Calculated properties

According to r2SCAN+U, monoclinic lithium metavanadate has a cell volume of 464.8 Å³, a number of atoms in the cell of 40 and a volume per atom of 11.62 Å³.
At the r2SCAN meta-GGA level, Pt₂Ni₅Al₇ (space group P2/m) shows a unit-cell volume (Z = 1) of 175.1 Å³.